{"compound": "Na4Li8Sn3Bi", "space_group": "Pm-3m", "method": "r²SCAN", "calculated density [g/cc]": 3.59, "formation energy with respect to competing phases [meV atom⁻¹]": 34, "cohesive energy per atom [eV atom⁻¹]": 2.21, "density of states at the Fermi level [per eV per atom]": 0.34}
{"compound": "tetragonal Sm2ErAu3Sb4", "space_group": "I-42d", "method": "r²SCAN", "calculated density [g/cc]": 10.44, "formation energy with respect to competing phases [meV atom⁻¹]": 3}
{"compound": "orthorhombic Sc2Ir3Si4", "space_group": "Cmce", "method": "PBEsol", "calculated density [g/cc]": 9.59, "formation energy with respect to competing phases [meV atom⁻¹]": 22, "density of states at the Fermi level [per eV per atom]": 0.43}
{"compound": "triclinic GeV2O6", "space_group": "P-1", "method": "r²SCAN+U", "calculated density [g/cc]": 4.83, "formation energy with respect to competing phases [meV atom⁻¹]": 61}
{"compound": "monoclinic Nb12O29", "space_group": "C2/m", "method": "HSE06", "calculated density [g/cc]": 4.59, "formation energy with respect to competing phases [meV atom⁻¹]": -4}
{"compound": "amorphous ZnO/Ga2O3-doped SnO2 (15.5 mol% ZnO and 3.6 mol% Ga2O3)", "method": "r²SCAN+rVV10", "remark": "a learned potential made the glass", "mass density (ρ) [g/cc]": 6.37}
{"compound": "monoclinic Ca2Tb3Te6", "space_group": "C2/m", "method": "r²SCAN+rVV10", "calculated density [g/cc]": 6.11, "formation energy with respect to competing phases [meV atom⁻¹]": 6, "density of states at the Fermi level [per eV per atom]": 0.26}
{"compound": "a-Sb59Se41", "method": "r²SCAN+rVV10", "remark": "a learned potential made the glass", "mass density (ρ) [g/cc]": 5.55}
{"compound": "monoclinic Cs4SnO4", "space_group": "C2/c", "method": "r²SCAN", "calculated density [g/cc]": 5.00, "formation energy with respect to competing phases [meV atom⁻¹]": -81, "cohesive energy per atom [eV atom⁻¹]": 3.55}
{"compound": "monoclinic Ru2Pt2Ni5", "space_group": "C2/m", "method": "PBEsol", "calculated density [g/cc]": 13.37, "mean nearest-neighbor separation [angstrom]": 2.486, "cell length a [angstrom]": 13.31, "unit-cell parameter b [angstrom]": 2.639, "unit-cell parameter c [angstrom]": 6.875, "β (conventional cell) [deg]": 114.4}
{"compound": "rhombohedral La7Y24VO48", "space_group": "R-3", "method": "HSE06", "calculated density [g/cc]": 5.30, "formation energy with respect to competing phases [meV atom⁻¹]": 39}
{"compound": "cubic tin monosulfide", "space_group": "P213", "method": "r²SCAN+rVV10", "calculated density [g/cc]": 4.71, "formation energy with respect to competing phases [meV atom⁻¹]": 52, "cohesive energy per atom [eV atom⁻¹]": 3.74, "measured": "SnS (Pnma): cohesive energy 682 kJ/mol (heats of formation); SnS (orthorhombic, Pnma): density 5.22 g/cm³ (298 K)"}
{"compound": "orthorhombic NaCuHfSe3", "space_group": "Pnma", "method": "r²SCAN", "calculated density [g/cc]": 6.24, "formation energy with respect to competing phases [meV atom⁻¹]": -20, "cohesive energy per atom [eV atom⁻¹]": 4.38}
{"compound": "Y2FeIr3", "space_group": "P63/mmc", "method": "r²SCAN", "calculated density [g/cc]": 12.78, "formation energy with respect to competing phases [meV atom⁻¹]": 28, "cohesive energy per atom [eV atom⁻¹]": 6.46, "density of states at the Fermi level [per eV per atom]": 0.60}
{"compound": "a-Al2O3-P2O5-B2O3 (molar ratio 52:27:21)", "method": "r²SCAN+rVV10", "remark": "a learned potential made the glass", "mass density (ρ) [g/cc]": 2.49}
{"compound": "a-SnO2-Ga2O3-Al2O3-ZnO (molar ratio 74.3:16.2:3.6:6)", "method": "r²SCAN+rVV10", "remark": "a learned potential made the glass", "mass density (ρ) [g/cc]": 6.155, "elastic modulus (E) [GPa]": 134, "average cation coordination number": 5.44, "avg. bond length [angstrom]": 2.017, "energy of formation [eV atom⁻¹]": -1.88}